Calculated properties

Calculations on AgLi$_3$Sr$_2$Ba$_2$As$_4$ (Imm2, orthorhombic) with DFT-LDA (remark: doubtful: it includes the strain energy of another functional's geometry) yield a mixing enthalpy with respect to Imm2 Ba$_4$Li$_3$AgAs$_4$ and Imm2 Sr$_4$Li$_3$AgAs$_4$ of 9.583 meV atom⁻¹.